Simulation summary

In2O3–SnO2–Ga2O3 glass (28.3 mol% In2O3, 55.1 mol% SnO2, 16.7 mol% Ga2O3) by r²SCAN+rVV10 (remark: a learned potential made the glass) => lattice vibrational entropy at 300 K 2.48 k_B per atom, vibrational zero-point energy 66.2 meV/atom
Y2NiSi3 (space group P6/mmm, No. 191) by r²SCAN => E_hull 0.0 meV/atom, cohesive energy of the solid 5.38 eV/atom, D(E_F) 0.37 per eV per atom, bare Sommerfeld coefficient 5.28 mJ/(mol K²), density 4.81 g/cm³